Mg2TiAl (space group P4/mmm) was studied in AM05, where its cell volume V equals 72.61 Å³, its number of formula units Z equals 1 and its volume per atom equals 18.15 Å³.
SrPbTiSnS6 (space group F-43m) was studied in MACE-MPA-0 (machine-learned potential), where its cell volume V (Z = 4) equals 930.9 Å³ and its volume per atom equals 23.27 Å³.